Simulation summary

Compound & Symmetry & Method & Result \\
\hline
Mg2Si2AsP3 & C2 & r2SCAN with spin–orbit coupling & hole-band spin splitting 1 meV; spin-splitting parameter α of the valence band 0.11 eV Å; spin-orbit-induced spin splitting in the conduction band 0.00 meV \\
SrGaF5 & C2/c & r2SCAN with spin–orbit coupling & hole-band spin splitting 0.00 meV; spin-splitting parameter α of the valence band 0.00 eV Å; spin-orbit-induced spin splitting in the conduction band 0.00 meV; CB spin-splitting coefficient α 0.00 eV Å \\
Tl2CsSbBr6 & R3 & r2SCAN with spin–orbit coupling & hole-band spin splitting 18 meV; spin-splitting parameter α of the valence band 0.15 eV Å; spin-orbit-induced spin splitting in the conduction band 260 meV \\
ReSr2NaO6 & P21/c & r2SCAN with spin–orbit coupling & hole-band spin splitting 0.00 meV; spin-splitting parameter α of the valence band 0.00 eV Å; spin-orbit-induced spin splitting in the conduction band 0.00 meV; CB spin-splitting coefficient α 0.00 eV Å \\
BaNpO4(OH)·H2O & P-1 & r2SCAN with spin–orbit coupling & hole-band spin splitting 0.00 meV; spin-splitting parameter α of the valence band 0.00 eV Å; spin-orbit-induced spin splitting in the conduction band 0.00 meV; CB spin-splitting coefficient α 0.00 eV Å \\
C18H30Cl2O2P2PtS2 & P-1 & r2SCAN with spin–orbit coupling & hole-band spin splitting 0.00 meV; spin-splitting parameter α of the valence band 0.00 eV Å; spin-orbit-induced spin splitting in the conduction band 0.00 meV; CB spin-splitting coefficient α 0.00 eV Å \\